Task: estimate the r2SCAN+rVV10 result for a-In₁₄Al₁₀.₁Ga₉.₃Sn₅.₄O₆₁.₁ (remark: a learned potential made the glass; this method failed its lab check; its conductivities tend to be low).
Answer: Allen-Feldman thermal conductivity at 300 K 0.825 W m⁻¹ K⁻¹ and thermal diffusivity α at 300 K 0.331 mm²/s

Task: estimate the vdW-DF result for Fe2InB2 (space group Cmmm).
Answer: magnetic moment 0.00 μB per atom

Q: What does PBEsol give for BaAgSeF (space group P4/nmm, No. 129)?
A: The lowest zone-center optical phonon frequency (negative if imaginary) is 54.53 1/cm.

Q: What does PBEsol give for the (001) surface of CoGa2Al6 (space group Immm) (18.7 Å film)?
A: The DOS within ~0.2 eV of EF is 0.373 states/eV per atom.

Q: What does AMSET without the carriers' screening of phonons (r2SCAN's bands fitted to HSE06's, with spin-orbit coupling) give for AgSi₂P₃ (space group Cc, No. 9) (temperature: 600, bands: hse06, carriers: electrons, doping: 19)?
A: The inverse electron lifetime due to polar phonons in the impurity-free crystal at 600 K is 19.7 per ps and the S (AMSET, ne = 10¹⁹ cm⁻³, T = 600 K) is -349 μV/K.

Q: What does r2SCAN give for MnScO₃ (space group Cc, No. 9)?
A: The energy of the lowest non-altermagnetic order relative to the lowest altermagnetic order is -14.6 meV per magnetic atom.

Q: What does r2SCAN give for P4ON6 (space group Pnnm)?
A: The hole effective mass along [001] is 1.3 m_e, the a-axis hole mass mh,a is 5.9 m_e and the hole effective mass along [010] is 15 m_e.

Task: estimate the r2SCAN result for Zr₆Zn₂₃ (space group Fm-3m, No. 225).
Answer: color coordinate L* 80, a* -4, CIELAB b* 3 and chroma C* 5

Q: What does r2SCAN give for Hf₄SiC₂Sb (space group P-6m2, No. 187)?
A: The Sb NQCC (absolute value) is 246 MHz and the max. NQR freq. (Sb) is 73.8 MHz.

Task: estimate the r2SCAN result for Ti₅MnCo₄ (space group P4/mmm, No. 123).
Answer: E_f -0.36 eV/atom

Q: What does r2SCAN give for the (010) Pb₄SnS₄Se surface (space group Cm, No. 8) (t_film = 6.3 Å)?
A: The E_surf is 0.45 J/m².

Q: What does rev-vdW-DF2 give for C30H10F6N2O4S2 (space group P21/c) (at 4 GPa)?
A: The theoretical energy band gap is 0.56 eV.